When Ca2ZnTeS2 (Cmc21, No. 36) is calculated with HSE06, the magnetic moment is 0.00 μB per formula unit.
We ran HSE06+D3 on KSbS2 (Pna21, No. 33) and found that its magnetic moment is 0.00 μB per formula unit.
When UPS (P4/nmm, No. 129) is calculated with HSE06, the magnetic moment is 2.14 μB per formula unit.
When MnCoGe (P63/mmc, No. 194) is calculated with LDA, the magnetic moment is 3.06 μB per formula unit.
When Pt2SnVSe6 (P1, No. 1) is calculated with r2SCAN+rVV10, the magnetic moment is 0.00 μB per formula unit.
When La2Rh3C2 (P21/c, No. 14) is calculated with r²SCAN, the magnetic moment is 0.00 μB per formula unit.
We ran r²SCAN on HfTa2ON4 (Cmcm) and found that its magnetic moment is 0.00 μB per formula unit.
We ran r²SCAN on orthorhombic Cu3Ge and found that its magnetic moment is 0.00 μB per formula unit.